According to HSE06 + SOC, conduction-band electrons in orthorhombic Be2N3P (Cmc2_1) has a highest power factor over relaxation time (with a coefficient of at least 100 microvolt per K, 300 K) of 3.2 ×10¹⁰ W/(m K² s). At the optB88-vdW level, orthorhombic Pd12Sr (Immm) shows a density of states within about 0.4 eV of the Fermi level of 1.391 states/eV per atom. At the r2SCAN+rVV10 level, monoclinic C7H8ClNO (P2_1/c) shows a mean Bader basin volume (C) of 9.6 Å³, a mean Bader basin volume (H) of 5.4 Å³, a mean Bader basin volume (O) of 16.6 Å³, a mean Bader basin volume (N) of 13.3 Å³ and a mean Bader basin volume (Cl) of 36.5 Å³. At the r2SCAN+rVV10 with HSE06 band edges level, Sn-site Fe in orthorhombic Ag2S2SnTe (Imm2) (remark: further charges may be stable) shows a transition level above valence band (+1/-1) of 0.12 eV and a transition level below conduction band (+1/-1) of 0.82 eV. According to DFT-r2SCAN, the (101) surface of Ti4Ni4Si7 (I4/mmm) (no spin) has a surface energy of 2.0 J/m². According to r2SCAN + SOC, mobile holes (h⁺) in orthorhombic AsS3Sb (Pnma) has a highest power factor over relaxation time (300 K) of 15 ×10¹⁰ W/(m K² s), a highest power factor over relaxation time (600 K) of 27 ×10¹⁰ W/(m K² s) and a highest power factor over relaxation time (900 K) of 36 ×10¹⁰ W/(m K² s). At the DFT-r2SCAN level, monoclinic As2Ni8Si (C2/m) shows a volume of 11 Å³ per atom. At the DFT-r2SCAN level, monoclinic MnOS4Zn4 (Cm) shows a net moment of 0.0 μB per atom. According to DFT-r2SCAN, tetragonal CrRh9W2 (P4/mmm) has a mean Bader charge (W) of 1.14 e, a mean Bader charge (Cr) of 0.99 e and a mean Bader charge (Rh) of -0.36 e. According to DD-r2SCANH, RbGeH3 (R3m) (on the lattice of CsGeH3) has a computed smallest direct gap of 3.375 eV. According to DFT-r2SCAN, hexagonal Cd2Na3Pd3 (P-62m) has a mean Bader charge (Na) of 0.75 e, a mean Bader charge (Pd) of -0.87 e and a mean Bader charge (Cd) of 0.19 e. At the r2SCAN+rVV10 level, monoclinic CuGa2Li4S8Sb (Pc) shows a bulk modulus of 48 GPa. According to DFT-HSE06, a (11-1)-oriented monoclinic Ba2LaMoO6 surface (C2/m) (top layer O, then Ba, from the bulk band edges) has a surface electron affinity of 1.1 eV. At the DFT-r2SCAN level, monoclinic Ga2O7SiSr2 (P2_1) shows an electrons per atom (filled shells, Ga 4s) of 0.5, a band centre from the valence band top (filled shells, Ga 4s) of -5.33 eV, an electrons per atom (filled shells, Ga 4p) of 0.8, a band centre from the valence band top (filled shells, Ga 4p) of -3.08 eV, an electrons per atom (filled shells, Si 3p) of 0.9 and a band centre from the valence band top (filled shells, Si 3p) of -3.92 eV. According to DFT-r2SCAN, CaMg4Si2 (P42/mnm) has a field gradient Vzz (Ca) of 0.61 ×10²¹ V/m², a field gradient's asymmetry (Ca) of 0.21, a quadrupole coupling size (Ca) of 0.606 MHz, a highest NQR line (Ca) of 0.129 MHz, a field gradient Vzz (Mg) of 0.75 ×10²¹ V/m² and a field gradient's asymmetry (Mg) of 0.92. At the DFT (LDA) level, trigonal Au5In2Sn2 (P-3m1) (remark: doubtful: it relaxed to a cell whose proportions differ from the given one's by over 8%) shows a volume of 20 Å³ per atom.